First-principles data

Calculations on Ba3LaSb2O9 (P-3m1) with r2SCAN yield a heat of formation of -2.60 eV atom⁻¹. With r2SCAN+U, we obtain for Ga$_{2}$O$_{6}$Sr$_{3}$ (R$\bar{3}$c, rhombohedral) a heat of formation of -2.72 eV atom⁻¹. With PBEsol, we obtain for Ag$_{3}$La$_{4}$Ru (Pmm2, orthorhombic) a heat of formation of -0.22 eV atom⁻¹. With r2SCAN, we obtain for MoO$_{6}$Re (P4/mmm, tetragonal) a heat of formation of -1.88 eV atom⁻¹. Calculations on CNb$_{2}$Sn$_{3}$ (P$\bar{3}$m1, trigonal) with r2SCAN+rVV10 yield a heat of formation of -0.25 eV atom⁻¹. Calculations on Co$_{8}$Fe$_{4}$Ga$_{3}$Ge (Pm$\bar{3}$m, cubic) with r2SCAN yield a heat of formation of -0.25 eV atom⁻¹. With r2SCAN-L, we obtain for Ag$_{4}$NbPt (F$\bar{4}$3m, cubic) a heat of formation of 0.35 eV atom⁻¹. With r2SCAN, we obtain for O$_{6}$Si$_{2}$Zr (C2/c, monoclinic) a heat of formation of -3.23 eV atom⁻¹.